Computed values

Q: What does r2SCAN+U give for CoFeO(PO4) (space group Pnma)?
A: The average phonon frequency of the Co atoms is 205 cm⁻¹, the average phonon frequency of the Fe atoms is 249 cm⁻¹, the average phonon frequency of the P atoms is 645 cm⁻¹ and the average phonon frequency of the O atoms is 498 cm⁻¹.

Task: estimate the r²SCAN result for InGa5P3Sb3 (space group P3m1) (-2% (11-20) biaxial strain) (remark: without LO-TO splitting).
Answer: ω_max(Γ) 370 cm⁻¹

Q: What does r²SCAN give for Zr2TiNi2Pd2As4 (space group Pm)?
A: The Zr 4d projected DOS at the Fermi level (states/eV per Zr atom) is 0.23, the Ti 3d projected DOS at the Fermi level (states/eV per Ti atom) is 0.47, the Ni 3d projected DOS at the Fermi level (states/eV per Ni atom) is 0.16, the Pd 4d projected DOS at the Fermi level (states/eV per Pd atom) is 0.069, the As 4s projected DOS at the Fermi level (states/eV per As atom) is 0.004 and the As 4p projected DOS at the Fermi level (states/eV per As atom) is 0.063.

Q: What does r²SCAN give for PdPt3Ge4 (space group Pm)?
A: The plasma frequency is 4.47 eV, the root-mean-square Fermi velocity is 7.04 ×10⁵ m/s, the ρ0 × λ is 18.3 ×10⁻¹⁶ Ω m², the minimum plasma frequency is 4.01 eV, the maximum plasma frequency is 4.85 eV and the ρλ along the most favorable axis is 16.3 ×10⁻¹⁶ Ω m².

Task: estimate the r²SCAN result for the (010) surface of Nb6O (space group C2/m) (ending in half a plane of Nb2O over 2 Nb).
Answer: surface energy per unit area 2.62 J m-2

Task: estimate the r²SCAN result for Zr4Sn2CN (space group P-3m1).
Answer: stiffness coefficient c11 240 GPa, stiffness coefficient c12 87.4 GPa, stiffness coefficient c13 93.1 GPa, stiffness coefficient c33 262 GPa, stiffness coefficient c44 96.6 GPa and stiffness coefficient c14 0.1 GPa

Q: What does optB88-vdW give for Y3FeSb (space group Pm-3m)?
A: The volume per atom is 26.2 Å³/atom.

Task: estimate the r²SCAN result for SnPbGe2 (space group Pmc21).
Answer: volume per atom 30.2 Å³/atom

Q: What does HSE06 give for GeNS (space group Pbcn)?
A: The calculated band gap is 3.06 eV.

Q: What does r²SCAN give for Na2Al2As3 (space group P21/c)?
A: The Al 3p electron count per atom (filled states) is 1.8, the As 4s electron count per atom (filled states) is 1.6, the arsenic 4s band centre (filled states only, valence band top at zero) is -9.99 eV, the As 4p electron count per atom (filled states) is 4.0 and the arsenic 4p band centre (filled states only, valence band top at zero) is -2.01 eV.

Task: estimate the r2SCAN+rVV10 result for Tl3TeS3 (space group C2/m).
Answer: enthalpy of formation -0.25 eV per atom

Task: estimate the r²SCAN result for TaWMo6 (space group P4/mmm).
Answer: DOS at the Fermi level (SOC included) 0.41 per eV per atom

Task: estimate the r²SCAN result for Ag5AuZn4 (space group C2/m).
Answer: mean atoms-in-molecules (AIM) basin volume for Ag 18.4 Å^3, mean atoms-in-molecules (AIM) basin volume for Au 19.9 Å^3 and mean atoms-in-molecules (AIM) basin volume for Zn 13.7 Å^3

Task: estimate the r2SCAN+rVV10 result for Ru(0001) on PtSi(011) (MnP structure).
Answer: metal–substrate distance 1.77 Å

Q: What does r2SCAN+rVV10 give for Cs6TiS4 (space group P63mc)?
A: The me* (∥ ab) is 5.5 mₑ and the electron effective mass along c is 2.5 mₑ.

Task: estimate the r2SCAN+rVV10 result for a-Si62N38 (mass density 2.821 g cm⁻³) (remark: a learned potential made the glass).
Answer: hydrostatic pressure 1.7 GPa